Within r²SCAN, hexagonal EuGa$_{2}$ in P6$_{3}$/mmc, #194 is found to have a formation enthalpy of -0.63 eV per atom.
NbAgCs2Se4 in Fddd, #70 was studied in GGA-PBE, where its formation enthalpy equals -0.99 eV per atom.
Within r²SCAN+rVV10, Rb4RaAs2 in Pnma is found to have a formation enthalpy of -0.62 eV per atom.
monoclinic calcium tantalum oxynitride in Cc, #9 was studied in r²SCAN, where its formation enthalpy equals -2.66 eV per atom.
Within r²SCAN, hexagonal Ti$_{5}$Sb$_{3}$Se in P6$_{3}$/mcm, #193 is found to have a formation enthalpy of -0.66 eV per atom.
Within r²SCAN+rVV10, ThFr2I4Br2 in I4/mmm, #139 is found to have a formation enthalpy of -1.77 eV per atom.
Within r²SCAN, orthorhombic Li$_{2}$GaAlO$_{4}$ in Pmn2$_{1}$, #31 is found to have a formation enthalpy of -2.58 eV per atom.
cubic LuAlF$_{6}$ in Fm-3m, #225 was studied in PBE0, where its formation enthalpy equals -4.00 eV per atom.
Within r²SCAN, trigonal Li$_{3}$Be$_{2}$In$_{2}$F$_{13}$ in P312, #149 is found to have a formation enthalpy of -3.08 eV per atom.
trigonal In$_{2}$AlAs$_{3}$ in P3m1, #156 was studied in rSCAN (remark: doubtful: it includes the strain energy of another functional's geometry), where its formation enthalpy equals -0.45 eV per atom.
orthorhombic ScRuP in Pnma, #62 was studied in r²SCAN, where its formation enthalpy equals -1.23 eV per atom.
monoclinic Y$_{3}$O$_{3}$ICl$_{2}$ in C2/m, #12 was studied in r²SCAN+rVV10, where its formation enthalpy equals -3.33 eV per atom.
Within GGA-PBEsol, orthorhombic In$_{3}$PAsSb in Imm2, #44 is found to have a formation enthalpy of -0.12 eV per atom.
Within r²SCAN, monoclinic SnIrSe in P2$_{1}$/c, #14 is found to have a formation enthalpy of -0.46 eV per atom.
Within r²SCAN+rVV10, MgTi2O2(PO4)2 in P21/c is found to have a formation enthalpy of -2.97 eV per atom.
orthorhombic V$_{3}$CAs in Pnma, #62 was studied in r²SCAN, where its formation enthalpy equals -0.60 eV per atom.
La3MgCo3C3 in Pmmm was studied in r²SCAN, where its formation enthalpy equals -0.08 eV per atom.
tetragonal LiFeP in P4/nmm, #129 was studied in GGA-PBE, where its formation enthalpy equals -0.67 eV per atom.
Within GGA-PBE, BaTm2NiO5 in Immm is found to have a formation enthalpy of -2.73 eV per atom.
trigonal KTiS$_{2}$ in P-3m1, #164 was studied in GGA-PBEsol, where its formation enthalpy equals -1.40 eV per atom.
tetragonal RhPtTi$_{2}$ in P4/mmm, #123 was studied in GGA-PBE (remark: doubtful: it includes the strain energy of another functional's geometry), where its formation enthalpy equals -0.76 eV per atom.
Within r²SCAN, orthorhombic PbGaO(BO$_{3}$) in Pnma, #62 is found to have a formation enthalpy of -2.09 eV per atom.
cubic manganese(IV) oxide in Fd-3m, #227 was studied in r²SCANh, where its formation enthalpy equals -1.83 eV per atom. Experiment gives MnO2 (phase not stated) a formation enthalpy of -520 kJ/mol (298 K).
hexagonal ScVO$_{3}$ in P6$_{3}$mc, #186 was studied in r²SCAN+U+rVV10, where its formation enthalpy equals -3.12 eV per atom.